First-principles data

When crocoite (CrPbO4) is calculated with HSEsol, the formation energy per atom is -1.48 eV/atom. When it is measured, the formation enthalpy is -1.608 eV/atom (298.15 K).
We ran r2SCAN on Al10Ru2Ca (space group Cmcm, #63) and found that its formation energy per atom is -0.49 eV/atom.
When NbGaO4 (space group P1, #1) (59% unlike-species pairs, P1 ordering) is calculated with r2SCAN, the formation energy per atom is -2.52 eV/atom.
When scheelite-type MoSrO4 is calculated with r²SCAN+rVV10, the formation energy per atom is -2.81 eV/atom. As measured, it has a formation enthalpy of -370 kcal/mol (298 K).
We ran r2SCAN on Hf2ZrN (space group Cmmm) and found that its formation energy per atom is -1.05 eV/atom.
We ran r2SCAN on antiperovskite TlTi3N and found that its formation energy per atom is -0.86 eV/atom.
When TiMg3ScSb4 (space group P2_1/m, #11) is calculated with r²SCAN+rVV10, the formation energy per atom is -0.59 eV/atom.
When AuRh (space group I4_1/amd, #141) is calculated with r2SCAN, the formation energy per atom is 0.15 eV/atom.